Within MACE-MPA-0 (machine-learned potential), CaTa2O6 in P4/mmm (on the lattice of SrTa2O6) is found to have a VRH shear modulus G of 85.85 GPa, a Hill-averaged Young's modulus of 221.7 GPa, a stiffness matrix element C11 of 355.2 GPa, a stiffness matrix element C12 of 63.33 GPa, a stiffness matrix element C13 of 97.84 GPa and a stiffness matrix element C33 of 364.1 GPa.